Simulation summary

monoclinic As2Ba6NPd (space group No. 14) by r²SCAN+rVV10 → computed energy band gap 0.00 eV
cubic AlPtY4 (space group No. 216) by DFT (r2SCAN) → computed energy band gap 0.00 eV